{"compound": "Cl4Cs2KRb", "space_group": "P2/m, monoclinic", "method": "DFT-r2SCAN", "unit cell volume [Å³]": 304.8, "number of atoms in the cell": 8}
{"compound": "O7RuTeTi", "space_group": "P2_1/c, monoclinic", "method": "r²SCAN+rVV10", "unit cell volume [Å³]": 432.4, "number of atoms in the cell": 40}